Si2WZr3 in Fmm2; DFT-PBEsol (remark: without LO-TO splitting); highest Γ-point phonon frequency 393 cm⁻¹
In2SSe2 in I4_1md, Se(In) defect; r2SCAN+rVV10 with HSE06 band edges (remark: further charges may be stable); (1+/0) defect level above the top of the valence band 0.69 eV; (1+/0) defect level below the bottom of the conduction band 1.66 eV; (0/1-) defect level above the top of the valence band 1.11 eV; (0/1-) defect level below the bottom of the conduction band 1.24 eV; (1-/3-) defect level above the top of the valence band 1.75 eV; (1-/3-) defect level below the bottom of the conduction band 0.60 eV
B2Co5Ti3 in P4/mbm; DFT-HSE06; electronic DOS in a window of about ±0.4 eV centered on the Fermi energy 0.300 states/eV per atom
C12H12AlCl2N in P2_1; r2SCAN+rVV10; elastic constant C11 12.6 GPa; elastic constant C12 8.5 GPa; elastic constant C13 10.0 GPa; elastic constant C22 12.8 GPa; elastic constant C23 10.4 GPa; elastic constant C33 20.3 GPa
CuZn5 in Amm2; DFT-r2SCAN; average Bader volume of Cu 13.1 Å3; average Bader volume of Zn 13.5 Å3
Al2SSe2 in I4_1md, external pressure of 2 GPa; GLLB-SC; electron band mass 0.42 m₀
K2EuCdBiSb in I212121; DFT-PBEsol; volume per atom 35 Å3/atom
CdCu2GeS3Se in Cm; DFT-r2SCAN; highest phonon frequency ω_max 378 cm⁻¹; maximum longitudinal phonon frequency at the Gamma point 377 cm⁻¹; arithmetic mean of the phonon frequencies 185 cm⁻¹; Debye temperature from the mean phonon frequency 354 K; largest phonon band gap 41 cm⁻¹; vibrational zero-point energy 34.4 meV atom⁻¹